When Mg5ZnS4Te2 (space group P3m1) is calculated with PET-MAD-S 1.6+D3(BJ) (machine-learned potential), the formation energy is -1.32 eV/atom.

When a random mixed crystal of (Ca$_x$Bi$_{1-x}$)$_2$Ru$_2$O$_7$ (x = 0.75) (space group No. 227) is calculated with DFT-r2SCAN, the formation energy is -1.82 eV/atom.

When Au$_2$Nb (space group No. 191) is calculated with revPBE+D3, the formation energy is -0.17 eV/atom.

When KNaCdS2 (space group I-4m2) is calculated with r2SCAN+D3(BJ), the formation energy is -1.15 eV/atom.

We ran DFT-r2SCAN on GaSrS$_3$ (space group No. 5) and found that its formation energy is -1.42 eV/atom.

When Ag$_2$Co$_2$La$_7$ (space group No. 65) is calculated with DFT-r2SCAN, the formation energy is -0.04 eV/atom.

We ran DFT-r2SCAN on Sn$_3$CdO$_4$ (space group No. 38) (remark: doubtful: it includes the strain energy of another functional's geometry) and found that its formation energy is -1.32 eV/atom.

We ran DFT-PBEsol on Rb2TeCl2Br4 (space group I4/m) and found that its formation energy is -1.25 eV/atom.

We ran DFT-r2SCAN on scandium arsenide (ScAs) (space group No. 194) and found that its formation energy is -1.51 eV/atom. Measurements on ScAs (Fm-3m) find a formation enthalpy of -268 kJ/mol (298 K).

We ran r2SCAN+U on Ba2LaMoO6 (space group C2/m) and found that its formation energy is -2.99 eV/atom.

When W$_2$Ta$_2$CN$_3$ (space group No. 25) is calculated with AM05 (remark: doubtful: it includes the strain energy of another functional's geometry), the formation energy is -0.75 eV/atom.

When Hf3TiSi4O16 (space group P-4m2) is calculated with DFT-HSE06, the formation energy is -3.19 eV/atom.

We ran r2SCAN+rVV10 on GaCd$_2$CuSe$_2$S$_2$ (space group No. 8) and found that its formation energy is -0.59 eV/atom.

We ran DFT-r2SCAN on DyPm$_2$Li$_3$Se$_6$ (space group No. 12) and found that its formation energy is -1.94 eV/atom.

When Al$_2$NP (space group No. 160) is calculated with DFT (LDA), the formation energy is -0.81 eV/atom.

When SrMgPdGe2 (space group I-4m2) is calculated with PET-OMat-S (machine-learned potential), the formation energy is -0.60 eV/atom.

When PaY$_3$Na$_3$Se$_8$ (space group No. 166) is calculated with r2SCAN+rVV10, the formation energy is -1.90 eV/atom.

We ran SCAN+rVV10 on Ag$_2$BeBr$_4$ (space group No. 121) and found that its formation energy is -0.84 eV/atom.

We ran MACE-MPA-0 (machine-learned potential) on Y$_3$As$_2$Bi (space group No. 164) (P$\bar{3}$m1 ordering, 17% unlike pairs) and found that its formation energy is -1.32 eV/atom.

We ran DFT (LDA) on AlCu$_3$ (space group No. 139) and found that its formation energy is -0.21 eV/atom. Measurements on AlCu3 (phase not stated) find a formation enthalpy of -16.8 kcal/mol, or -0.182 eV/atom (298 K).

We ran DFT-r2SCAN on Bi$_2$Ti$_3$ (space group No. 166) and found that its formation energy is -0.23 eV/atom.

When Mn$_2$GeSe$_5$ (space group No. 147) is calculated with r2SCAN+rVV10, the formation energy is -0.57 eV/atom.

We ran DFT-r2SCAN on Ni$_9$Hf$_2$Sc (space group No. 166) and found that its formation energy is -0.41 eV/atom.

We ran DFT-PBEsol on InBa$_2$Te$_4$ (space group No. 11) and found that its formation energy is -1.12 eV/atom.